Computed values

BaLa2ZnO5 (I4/mcm) | r2SCAN+rVV10 | volume of the conventional unit cell (36 atoms): 545.8 Å³
tetragonal C<sub>3</sub>Hf<sub>3</sub>N<sub>2</sub>V<sub>2</sub> (I4/mmm, no. 139) | PBEsol | volume of the conventional unit cell (Z = 2): 214.0 Å³
monoclinic AgAuSr<sub>5</sub> (P2<sub>1</sub>/m, no. 11) | r2SCAN | volume of the conventional unit cell (14 atoms): 582.8 Å³
monoclinic GeNb<sub>2</sub>Si<sub>3</sub>Ta<sub>2</sub> (Pm, no. 6) | PBEsol | volume of the conventional unit cell: 127.1 Å³ | number of atoms in the cell: 8 | volume per atom: 15.88 Å³
orthorhombic Fe<sub>3</sub>Ge<sub>3</sub>HfRu<sub>3</sub>Ti<sub>2</sub> (Imm2, no. 44) | HSE06 | volume of the conventional unit cell: 317.5 Å³ | number of atoms in the cell: 24
triclinic AgAlAsAuS<sub>4</sub> (P1, no. 1) | MACE-MPA-0+D3(BJ) (machine-learned potential) | volume of the conventional unit cell: 166.9 Å³ | number of formula units Z: 1 | volume per atom: 20.87 Å³
monoclinic AlN<sub>4</sub>ScY<sub>2</sub> (P2/m, no. 10) | PET-OMAD-S (machine-learned potential) | volume of the conventional unit cell: 96.43 Å³ | number of formula units Z: 1 | volume per atom: 12.05 Å³
rhombohedral CoGaLa<sub>2</sub>O<sub>6</sub> (R-3, no. 148) | r2SCAN-L (remark: doubtful: the cell isn't fully relaxed) | volume of the conventional unit cell (hexagonal axes): 342.9 Å³ | number of formula units Z: 3
trigonal Ge<sub>3</sub>Si (P3m1, no. 156) | PET-MAD-S 1.6 (machine-learned potential) | volume of the conventional unit cell: 177.2 Å³ | number of formula units Z: 2
orthorhombic Cs<sub>3</sub>F<sub>10</sub>RbSb<sub>2</sub> (Amm2, no. 38) | PBEsol | volume of the conventional unit cell: 664.7 Å³ | number of formula units Z: 2 | volume per atom: 20.77 Å³
orthorhombic InP<sub>2</sub>Rb<sub>3</sub> (Ibam, no. 72) | r2SCAN | volume of the conventional unit cell (24 atoms): 832.4 Å³ | volume per atom: 34.68 Å³
cubic AsCaNa (F-43m, no. 216) | r2SCAN+rVV10 | volume of the conventional unit cell: 327.4 Å³ | number of atoms in the cell: 12
tetragonal CPb<sub>5</sub>SiSn (I-4, no. 82) | r2SCAN | volume of the conventional unit cell: 499.3 Å³ | number of atoms in the cell: 16
cubic AlBa<sub>2</sub>O<sub>6</sub>Ta (Fm-3m, no. 225) | MACE-MPA-0 (machine-learned potential) | volume of the conventional unit cell (Z = 4): 521.3 Å³
alpha-AuTi3 (Pm-3m) | r2SCAN | volume of the conventional unit cell: 66.63 Å³ | number of atoms in the cell: 4
ScLa2Y (P4/mmm) | OFR2 | volume of the conventional unit cell (Z = 1): 129.0 Å³
tetragonal Ir<sub>2</sub>Mn (I4/mmm, no. 139) | r2SCAN | volume of the conventional unit cell: 82.86 Å³ | number of formula units Z: 2
cubic Mo<sub>2</sub>Ta (Fd-3m, no. 227) | r2SCAN | volume of the conventional unit cell: 406.3 Å³ | number of formula units Z: 8
trigonal S<sub>2</sub>Ti (P-3m1, no. 164) | PBE+D3(BJ) | volume of the conventional unit cell: 53.78 Å³ | number of atoms in the cell: 3
TaNbO5 (Pmn21) | PBEsol | volume of the conventional unit cell: 193.7 Å³ | number of atoms in the cell: 14
La2MgPdO6 (P21/c) | HSE06 | volume of the conventional unit cell: 245.0 Å³ | number of atoms in the cell: 20
Al3GaAs2Sb2 (C2) | r2SCAN | volume of the conventional unit cell: 414.4 Å³ | number of formula units Z: 2 | volume per atom: 25.90 Å³
C12H14Cl2N2O8 (P-1) | r2SCAN+rVV10 | volume of the conventional unit cell: 371.3 Å³ | number of formula units Z: 1
cubic La<sub>4</sub>P<sub>3</sub>Se (Pm-3m, no. 221) | r2SCAN+rVV10 | volume of the conventional unit cell: 221.4 Å³ | number of atoms in the cell: 8
cubic Ba<sub>2</sub>H<sub>6</sub>V (Fm-3m, no. 225) | r2SCAN | volume of the conventional unit cell: 531.7 Å³ | number of atoms in the cell: 36 | volume per atom: 14.77 Å³
rhombohedral CoPd (R-3m, no. 166) | PBEsol | volume of the conventional unit cell (hexagonal axes): 76.86 Å³ | number of formula units Z: 3 | volume per atom: 12.81 Å³
HfZrSe4 (P2/m) | rev-vdW-DF2 | volume of the conventional unit cell: 149.9 Å³ | number of formula units Z: 1 | volume per atom: 24.99 Å³
monoclinic Hf<sub>2</sub>LuN<sub>8</sub>Ta<sub>4</sub> (P2/m, no. 10) | PBEsol | volume of the conventional unit cell (15 atoms): 174.8 Å³
Sc3Zr3FeTe2 (Amm2) | MACE-MPA-0 (machine-learned potential) | volume of the conventional unit cell: 386.6 Å³ | number of formula units Z: 2
La3Cu9Zn2 (Immm) | r2SCAN | volume of the conventional unit cell: 481.6 Å³ | number of atoms in the cell: 28
gudmundite (FeSSb) | optB88-vdW | volume of the conventional unit cell: 207.1 Å³ | number of formula units Z: 4
orthorhombic I<sub>4</sub>Sb (Imma, no. 74) | PBE+D3(BJ) | volume of the conventional unit cell (20 atoms): 769.7 Å³ | volume per atom: 38.48 Å³